orthorhombic CsB₃O₅ in P2₁2₁2₁; RPBE; heat of formation: -2.30 eV/atom
tetragonal CoSrSi₃ in I4mm; r2SCAN; heat of formation: -0.35 eV/atom
cubic ZnIn in Fd-3m; TM; heat of formation: 0.21 eV/atom
NbIr in P21/m; LDA; heat of formation: -0.53 eV/atom
Cd2SeS in I-42d; r2SCAN+rVV10; heat of formation: -0.75 eV/atom
cubic SnRhHf in F-43m; r2SCAN; heat of formation: -0.75 eV/atom
monoclinic Zn₂Ge₂P₃As in C2; PET-OMAD-S (machine-learned potential); heat of formation: -0.19 eV/atom
monoclinic Ti₅MgO₁₀ in P2₁/m; r2SCAN+U; heat of formation: -3.25 eV/atom
trigonal TiZn₃Ge₂O₉ in P-3; r2SCAN+rVV10; heat of formation: -2.10 eV/atom
tetragonal Hg₂KRb₂F₇ in I4/mmm; r2SCAN; heat of formation: -2.27 eV/atom
pseudobrookite TiGa₂O₅; r2SCAN+rVV10; heat of formation: -2.56 eV/atom
trigonal TiNbTa₄C₃ in P3m1; r2SCAN+SOC; heat of formation: -0.73 eV/atom